DFT results

We ran DFT-PBE on HfZr2TiSi4 (space group Pm) and found that its unit cell volume (16 atoms) is 270.9 Å³. We ran optPBE-vdW on the Al-Pt-Ni compound Al5PtNi2 (space group I4/mmm, No. 139) and found that its unit cell volume is 219.6 Å³, its number of atoms in the cell is 16 and its volume per atom is 13.73 Å³. We ran DFT-r2SCAN on LiYRhSb (lithium yttrium rhodium antimonide) (space group F-43m, No. 216) and found that its conventional cell volume (16 atoms) is 290.2 Å³ and its volume per atom is 18.14 Å³. When the Nb-Ni compound NbNi (space group R-3m, No. 166) is calculated with DFT-r2SCAN, the unit cell volume (hexagonal axes) is 840.6 Å³, the number of formula units Z is 30 and the volume per atom is 14.01 Å³. We ran DFT-r2SCAN on Ga3ZnNaAs2Se2 (space group P3m1, No. 156) and found that its unit cell volume is 207.5 Å³, its number of atoms in the cell is 9 and its volume per atom is 23.05 Å³. When Cd4HgSe2Te3 (space group Imm2) is calculated with Stillinger-Weber (force field), the unit-cell volume is 626.3 Å³ and the number of atoms in the cell is 20. When SrPdRuGe2 (strontium palladium ruthenium germanide) (space group F222, No. 22) is calculated with vdW-DF2, the unit cell volume (Z = 4) is 433.7 Å³. We ran GFN1-xTB (tight binding) on SnSi7C4Ge4 (space group P3m1, No. 156) and found that its unit-cell volume is 271.3 Å³ and its number of formula units Z is 1. We ran vdW-DF2 on Mg2HgZnTe4 (magnesium mercury zinc telluride) (space group I-42m, No. 121) and found that its volume of the conventional unit cell (16 atoms) is 577.0 Å³ and its volume per atom is 36.06 Å³. We ran DFT-r2SCAN on Pt2MnSi (platinum manganese silicide) (space group Cmcm, No. 63) and found that its unit cell volume (Z = 4) is 238.6 Å³ and its volume per atom is 14.91 Å³. When Pd6CoIn2 (space group C2/m) is calculated with PET-OMat-S (machine-learned potential), the cell volume V (Z = 2) is 289.9 Å³. When Hf3SeS4Te (space group P1) is calculated with rev-vdW-DF2, the conventional cell volume (Z = 1) is 221.7 Å³ and the volume per atom is 24.63 Å³. We ran r2SCAN+rVV10 on Na6Li6MgO7 (sodium lithium magnesium oxide) (space group R-3, No. 148) and found that its unit cell volume (hexagonal axes, 60 atoms) is 680.4 Å³. We ran DFT-PBEsol on hcp Cd (space group P6_3/mmc, No. 194) and found that its unit-cell volume is 42.12 Å³ and its number of atoms in the cell is 2. When TaO (tantalum oxide) (space group Pm-3m, No. 221) is calculated with DFT-PBEsol, the conventional cell volume is 73.62 Å³ and the number of atoms in the cell is 6. We ran MACE-MPA-0 (machine-learned potential) on Mn4Al3Ga9 (space group P2/m) and found that its unit cell volume (16 atoms) is 264.9 Å³. We ran PET-OMAD-S (machine-learned potential) on PdNiGe2 (space group P21/m) and found that its unit cell volume is 116.0 Å³ and its number of formula units Z is 2. When Mg4SiGeO8 (space group F-43m, No. 216) is calculated with AM05, the conventional cell volume is 547.3 Å³ and the number of atoms in the cell is 56. We ran MACE-MPA-0 (machine-learned potential) on the Sr-Zn-Al compound Sr6ZnAl (space group Cmmm, No. 65) and found that its unit cell volume is 667.0 Å³, its number of atoms in the cell is 16 and its volume per atom is 41.68 Å³. We ran r2SCAN+D3(BJ) on InGa5Te4S2 (space group Cm) and found that its unit-cell volume is 685.5 Å³ and its number of formula units Z is 2. We ran SevenNet-0 (machine-learned potential) on the Nb-Rh compound NbRh2 (space group Cmcm, No. 63) and found that its cell volume (Z = 4) is 185.1 Å³. We ran DFT-PBEsol on the In-Ni-Bi compound InNiBi (space group F-43m, No. 216) and found that its cell volume is 255.2 Å³ and its number of formula units Z is 4. When EuMn2As2 (europium manganese arsenide) (space group P-3m1, No. 164) is calculated with DFT-r2SCAN, the volume of the conventional unit cell is 111.1 Å³, the number of formula units Z is 1 and the volume per atom is 22.21 Å³. When TiRu6Si5 (titanium ruthenium silicide) (space group Cmmm, No. 65) is calculated with DFT-r2SCAN, the cell volume (Z = 2) is 303.2 Å³.